monoclinic Na3Cu2IrO6 (space group C2/m) by r2SCAN shifted to the HSE06 gap -> refractive index n (λ → ∞) 4.29, high-frequency dielectric constant ε∞ 18.4, long-wavelength refractive-index anisotropy 2.628, optical birefringence at 589 nm 1.508, photon energy hν at the 1 per micron onset of direct absorption 0.50 eV, theoretical absorption edge offset above Eg 0.09 eV
trigonal NaNiInCl6 (space group P-31c) by r2SCAN+U shifted to the HSE06 gap -> refractive index n (λ → ∞) 1.77, high-frequency dielectric constant ε∞ 3.13, real refractive index (589 nm) 1.80, long-wavelength refractive-index anisotropy 0.031, optical birefringence at 589 nm 0.035, Abbe's number 37
cubic Rb4CaU3O12 (space group Im-3m) by r2SCAN shifted to the HSE06 gap+SOC -> refractive index n (λ → ∞) 1.98, high-frequency dielectric constant ε∞ 3.91, real refractive index (589 nm) 2.03, Abbe's number 22, photon energy hν at the 1 per micron onset of direct absorption 3.54 eV, theoretical absorption edge offset above Eg 0.19 eV
cubic ZnBe3Se4 (space group P-43m) by r2SCAN shifted to the HSE06 gap -> refractive index n (λ → ∞) 2.39, high-frequency dielectric constant ε∞ 5.70, real refractive index (589 nm) 2.48, Abbe's number 21, photon energy hν at the 1 per micron onset of direct absorption 3.99 eV, theoretical absorption edge offset above Eg 0.43 eV
orthorhombic Cs4Zn3F10 (space group Cmce) by r2SCAN shifted to the HSE06 gap -> refractive index n (λ → ∞) 1.52, high-frequency dielectric constant ε∞ 2.30, real refractive index (589 nm) 1.52, long-wavelength refractive-index anisotropy 0.002, optical birefringence at 589 nm 0.002, Abbe's number 86
trigonal KGaPaBr6 (space group P-31c) by r2SCAN+rVV10 shifted to the HSE06 gap -> refractive index n (λ → ∞) 1.78, high-frequency dielectric constant ε∞ 3.17, real refractive index (589 nm) 1.81, long-wavelength refractive-index anisotropy 0.052, optical birefringence at 589 nm 0.058, Abbe's number 32
rhombohedral BaSr(SeO4)2 (space group R-3) by r2SCAN shifted to the HSE06 gap -> refractive index n (λ → ∞) 1.71, high-frequency dielectric constant ε∞ 2.91, real refractive index (589 nm) 1.72, long-wavelength refractive-index anisotropy 0.011, optical birefringence at 589 nm 0.012, Abbe's number 57
KNaCmNbO5 (space group P4/nmm) by r2SCAN shifted to the HSE06 gap -> refractive index n (λ → ∞) 1.90, high-frequency dielectric constant ε∞ 3.61, real refractive index (589 nm) 1.93, long-wavelength refractive-index anisotropy 0.016, optical birefringence at 589 nm 0.020, Abbe's number 37